LaScZn₃ (Cmcm, orthorhombic) | r²SCAN | ħω_p: 3.30 eV | root-mean-square Fermi velocity: 3.43 ×10⁵ m/s | product of electrical resistivity ρ and carrier mean free path λ: 17.3 ×10⁻¹⁶ Ω m² | smallest intraband plasma frequency: 2.49 eV | largest intraband plasma frequency: 4.47 eV | product of bulk resistivity and mean free path (ρ0λ) along the optimal axis: 10.1 ×10⁻¹⁶ Ω m²
SrAg2In5 (Immm) | r²SCAN | ħω_p: 5.01 eV | root-mean-square Fermi velocity: 8.84 ×10⁵ m/s | product of electrical resistivity ρ and carrier mean free path λ: 18.0 ×10⁻¹⁶ Ω m² | smallest intraband plasma frequency: 4.38 eV | largest intraband plasma frequency: 5.73 eV | product of bulk resistivity and mean free path (ρ0λ) along the optimal axis: 13.9 ×10⁻¹⁶ Ω m²
Sr₃Ti₂NbO₉ (P-3m1, trigonal) | r²SCAN+U | ħω_p: 3.02 eV | root-mean-square Fermi velocity: 4.58 ×10⁵ m/s | product of electrical resistivity ρ and carrier mean free path λ: 24.7 ×10⁻¹⁶ Ω m² | smallest intraband plasma frequency: 3.01 eV | largest intraband plasma frequency: 3.04 eV | product of bulk resistivity and mean free path (ρ0λ) along the optimal axis: 24.7 ×10⁻¹⁶ Ω m²
Ag₄Au₈Sb (Pmm2, orthorhombic) | r²SCAN | ħω_p: 6.08 eV | root-mean-square Fermi velocity: 9.61 ×10⁵ m/s | product of electrical resistivity ρ and carrier mean free path λ: 13.6 ×10⁻¹⁶ Ω m² | smallest intraband plasma frequency: 4.64 eV | largest intraband plasma frequency: 7.23 eV | product of bulk resistivity and mean free path (ρ0λ) along the optimal axis: 9.38 ×10⁻¹⁶ Ω m²
WMo₃B₄ (Amm2, orthorhombic) | r²SCAN | ħω_p: 6.42 eV | root-mean-square Fermi velocity: 6.26 ×10⁵ m/s | product of electrical resistivity ρ and carrier mean free path λ: 7.91 ×10⁻¹⁶ Ω m² | smallest intraband plasma frequency: 5.93 eV | largest intraband plasma frequency: 7.07 eV | product of bulk resistivity and mean free path (ρ0λ) along the optimal axis: 6.48 ×10⁻¹⁶ Ω m²
Ca₃Ni₆Zn₂ (Im-3m, cubic) | r²SCAN | ħω_p: 2.16 eV | root-mean-square Fermi velocity: 1.93 ×10⁵ m/s | product of electrical resistivity ρ and carrier mean free path λ: 23.0 ×10⁻¹⁶ Ω m²
W₃GaAl₃Ge₂ (C2, monoclinic) | r²SCAN | ħω_p: 2.81 eV | root-mean-square Fermi velocity: 4.18 ×10⁵ m/s | product of electrical resistivity ρ and carrier mean free path λ: 28.4 ×10⁻¹⁶ Ω m² | smallest intraband plasma frequency: 2.24 eV | largest intraband plasma frequency: 3.61 eV | product of bulk resistivity and mean free path (ρ0λ) along the optimal axis: 17.8 ×10⁻¹⁶ Ω m²
Ca2Sb3 (Pnna) | r²SCAN+rVV10 | ħω_p: 3.61 eV | root-mean-square Fermi velocity: 8.54 ×10⁵ m/s | product of electrical resistivity ρ and carrier mean free path λ: 33.3 ×10⁻¹⁶ Ω m² | smallest intraband plasma frequency: 1.39 eV | largest intraband plasma frequency: 4.34 eV | product of bulk resistivity and mean free path (ρ0λ) along the optimal axis: 23.4 ×10⁻¹⁶ Ω m²